- Al2ZnTe3Se (P1), free holes: HSE06 with spin–orbit coupling maximum PF/τ at 300 K with a Seebeck coefficient of at least 100 μV/K in magnitude 6.4 ×10¹⁰ W/(m K² s)
- chalcopyrite CdSiSb2, electron transport: HSE06 with spin–orbit coupling maximum PF/τ at 300 K with a Seebeck coefficient of at least 100 μV/K in magnitude 13 ×10¹⁰ W/(m K² s), maximum PF/τ at 600 K with a Seebeck coefficient of at least 100 μV/K in magnitude 44 ×10¹⁰ W/(m K² s)
- ZrScCuS4 (Imma), free holes: r²SCAN with spin–orbit coupling (remark: The undoped crystal's own electrons and holes change the coefficient by 10 μV/K or more up to 10¹⁹ per cm³ at 300 K, up to 10²⁰ at 600 K and up to 10²⁰ at 900 K, and the second set's often at heavier doping and lower temperature too. Those values, of which some even have their sign reversed, hang on the gap, and on giving electrons and holes the same relaxation time. r2SCAN usually makes a gap too narrow. HSE06 gives these bands a gap of 0.74 eV) peak relaxation-time-normalized power factor at 300 K 11 ×10¹⁰ W/(m K² s), peak relaxation-time-normalized power factor at 600 K 29 ×10¹⁰ W/(m K² s), peak relaxation-time-normalized power factor at 900 K 44 ×10¹⁰ W/(m K² s)
- ordered Cd0.5Zn0.5S (I-42d), free holes: HSE06 with spin–orbit coupling peak relaxation-time-normalized power factor at 300 K 15 ×10¹⁰ W/(m K² s), peak relaxation-time-normalized power factor at 600 K 46 ×10¹⁰ W/(m K² s), peak relaxation-time-normalized power factor at 900 K 79 ×10¹⁰ W/(m K² s)
- Al3AsTe3 (Cm), electron transport: r²SCAN with spin–orbit coupling (remark: The undoped crystal's own electrons and holes change the coefficient by 10 μV/K or more up to 10¹⁸ per cm³ at 900 K, and the second set's often at heavier doping and lower temperature too. Those values hang on the gap, and on giving electrons and holes the same relaxation time. r2SCAN usually makes a gap too narrow. HSE06 gives these bands a gap of 1.13 eV) maximum PF/τ at 300 K with a Seebeck coefficient of at least 100 μV/K in magnitude 9.8 ×10¹⁰ W/(m K² s), maximum PF/τ at 600 K with a Seebeck coefficient of at least 100 μV/K in magnitude 32 ×10¹⁰ W/(m K² s)
- HfCa6S8 (Fm-3m), electron transport: r²SCAN with spin–orbit coupling maximum PF/τ at 300 K with a Seebeck coefficient of at least 100 μV/K in magnitude 9.6 ×10¹⁰ W/(m K² s)
- Ag2CaF8 (I422), electron transport: HSE06 with spin–orbit coupling peak relaxation-time-normalized power factor at 300 K 17 ×10¹⁰ W/(m K² s), peak relaxation-time-normalized power factor at 600 K 26 ×10¹⁰ W/(m K² s), peak relaxation-time-normalized power factor at 900 K 26 ×10¹⁰ W/(m K² s)
- α-Bi2Te3, free holes: r²SCAN with spin–orbit coupling (remark: The undoped crystal's own electrons and holes change the coefficient by 10 μV/K or more up to 10¹⁹ per cm³ at 300 K, up to 10²⁰ at 600 K and up to 10²⁰ at 900 K, and the second set's often at heavier doping and lower temperature too. Those values hang on the gap, and on giving electrons and holes the same relaxation time. r2SCAN usually makes a gap too narrow. HSE06 gives these bands a gap of 0.09 eV) peak relaxation-time-normalized power factor at 300 K 14 ×10¹⁰ W/(m K² s)
- NbLuO4 (C2/m), free holes: r²SCAN with spin–orbit coupling (remark: The holes are so heavy that they may hop rather than move in bands, which the calculation assumes) peak relaxation-time-normalized power factor at 300 K 11 ×10¹⁰ W/(m K² s), peak relaxation-time-normalized power factor at 600 K 12 ×10¹⁰ W/(m K² s), peak relaxation-time-normalized power factor at 900 K 12 ×10¹⁰ W/(m K² s)
- Mg6Sn2Si (Immm), electrons: HSE06 with spin–orbit coupling peak relaxation-time-normalized power factor at 300 K 27 ×10¹⁰ W/(m K² s), peak relaxation-time-normalized power factor at 600 K 76 ×10¹⁰ W/(m K² s), peak relaxation-time-normalized power factor at 900 K 130 ×10¹⁰ W/(m K² s)
- Li3AsO4 (Pmn21), free holes: r²SCAN with spin–orbit coupling peak relaxation-time-normalized power factor at 300 K 10 ×10¹⁰ W/(m K² s), peak relaxation-time-normalized power factor at 600 K 15 ×10¹⁰ W/(m K² s), peak relaxation-time-normalized power factor at 900 K 15 ×10¹⁰ W/(m K² s)
- ErKS2 (R-3m), electron transport: r²SCAN with spin–orbit coupling peak relaxation-time-normalized power factor at 300 K 13 ×10¹⁰ W/(m K² s), peak relaxation-time-normalized power factor at 600 K 35 ×10¹⁰ W/(m K² s), peak relaxation-time-normalized power factor at 900 K 63 ×10¹⁰ W/(m K² s)
- Li3GaB2O6 (P-1), free holes: HSE06 with spin–orbit coupling (remark: The holes are so heavy that they may hop rather than move in bands, which the calculation assumes) peak relaxation-time-normalized power factor at 300 K 6.3 ×10¹⁰ W/(m K² s), peak relaxation-time-normalized power factor at 600 K 6.9 ×10¹⁰ W/(m K² s), peak relaxation-time-normalized power factor at 900 K 6.6 ×10¹⁰ W/(m K² s)
- PdNb2S5 (C2/m), electron transport: HSE06 with spin–orbit coupling peak relaxation-time-normalized power factor at 300 K 1.1 ×10¹⁰ W/(m K² s), peak relaxation-time-normalized power factor at 600 K 3.7 ×10¹⁰ W/(m K² s), peak relaxation-time-normalized power factor at 900 K 5.4 ×10¹⁰ W/(m K² s)
- Cs3VO8C (Cm), free holes: HSE06 with spin–orbit coupling (remark: The holes are so heavy that they may hop rather than move in bands, which the calculation assumes) peak relaxation-time-normalized power factor at 300 K 3.2 ×10¹⁰ W/(m K² s), peak relaxation-time-normalized power factor at 600 K 2.0 ×10¹⁰ W/(m K² s), peak relaxation-time-normalized power factor at 900 K 1.5 ×10¹⁰ W/(m K² s)
- Mg5BaSb4 (P-3m1), free holes: r²SCAN with spin–orbit coupling (remark: The undoped crystal's own electrons and holes change the coefficient by 10 μV/K or more up to 10¹⁸ per cm³ at 600 K and up to 10¹⁹ at 900 K, and the second set's often at heavier doping and lower temperature too. Those values, of which some even have their sign reversed, hang on the gap, and on giving electrons and holes the same relaxation time. r2SCAN usually makes a gap too narrow. HSE06 gives these bands a gap of 0.65 eV) peak relaxation-time-normalized power factor at 300 K 3.1 ×10¹⁰ W/(m K² s), peak relaxation-time-normalized power factor at 600 K 9.1 ×10¹⁰ W/(m K² s)